Calculated properties

1. Sr2CaMgSe4 [P2/m]: r2SCAN + spin-orbit coupling r2SCAN+SOC band gap 2.50 eV
2. TiTcRhGe [#216]: r2SCAN + spin-orbit coupling r2SCAN+SOC band gap 0.14 eV
3. Cd₂SnO₄ [#55]: r2SCAN + spin-orbit coupling r2SCAN+SOC band gap 1.13 eV
4. K₃Sb₂(NO₃)₂F₇ [#12]: r2SCAN + spin-orbit coupling r2SCAN+SOC band gap 3.62 eV
5. K₂Pt(PO₄)₂ [#147]: r2SCAN + spin-orbit coupling r2SCAN+SOC band gap 2.73 eV